phonons alone in PBEsol, at 300 K run on Li3Cu2P2 (R-3m) finished: electron mean free path λ (300 K) = 14.6 nm
phonons alone in r2SCAN, at 300 K run on Y3SnB (Pm-3m) finished: electron mean free path λ (300 K) = 8.7 nm
phonons alone in PBEsol, at 300 K run on LiNiZnSi (F-43m) finished: electron mean free path λ (300 K) = 12.6 nm
phonons alone in PBEsol, at 300 K run on YRu2Si2 (I4/mmm) finished: electron mean free path λ (300 K) = 8.7 nm
phonons alone in r2SCAN, at 300 K run on Li2PdAu2 (R-3m) finished: electron mean free path λ (300 K) = 29.0 nm
phonons alone in PBEsol, at 300 K run on Hf2AuC (P63/mmc) finished: electron mean free path λ (300 K) = 3.3 nm
phonons alone in PBEsol, at 300 K run on ZrSiTe (P4/nmm) finished: electron mean free path λ (300 K) = 32.0 nm
phonons alone in PBEsol, at 300 K run on Ta2Te (P4/nmm) finished: electron mean free path λ (300 K) = 2.3 nm
phonons alone in r2SCAN, at 300 K run on CsRh2P2 (I4/mmm) finished: electron mean free path λ (300 K) = 13.6 nm
phonons alone in PBEsol, at 300 K run on AgGaAl6 (R-3m) finished: electron mean free path λ (300 K) = 12.7 nm
phonons alone in PBEsol, at 300 K run on Ta2CAs (P6_3/mmc) finished: electron mean free path λ (300 K) = 8.4 nm
phonons alone in PBEsol, at 300 K run on ZrZnAl2 (P4/mmm) finished: electron mean free path λ (300 K) = 23.9 nm